DFT results

[DFT (r2SCAN)] KAu3In4 (space group P4/mmm): energy above hull = 22 meV/atom, cohesive energy = 2.92 eV/atom, states at Fermi level = 0.39 per eV per atom, unenhanced Sommerfeld coefficient = 7.36 mJ/(mol K²), density = 9.01 g/cm³, formation energy with spin-orbit coupling = -0.340 eV/atom
[DFT (r2SCAN)] La4AgGa3 (space group P4/mmm): energy above hull = 50 meV/atom, cohesive energy = 3.92 eV/atom, states at Fermi level = 0.69 per eV per atom, unenhanced Sommerfeld coefficient = 12.96 mJ/(mol K²), density = 6.66 g/cm³
[DFT (r2SCAN)] Mg2Ir2Ge (space group Immm): energy above hull = 9 meV/atom, cohesive energy = 4.78 eV/atom, states at Fermi level = 0.38 per eV per atom, unenhanced Sommerfeld coefficient = 4.50 mJ/(mol K²), density = 9.86 g/cm³, formation energy with spin-orbit coupling = -0.454 eV/atom
[DFT (r2SCAN)] SrAgSn2 (space group Cmcm): energy above hull = 5 meV/atom, cohesive energy = 3.26 eV/atom, states at Fermi level = 0.31 per eV per atom, unenhanced Sommerfeld coefficient = 2.92 mJ/(mol K²), density = 6.44 g/cm³, formation energy with spin-orbit coupling = -0.460 eV/atom